Calculated properties

Formula, Symmetry, Theory, Cell volume V [Å³], Number of atoms in the cell, Volume per atom [Å³]
HgSO4, Pmn21, vdW-DF3-opt2, 155.0, 12, 12.92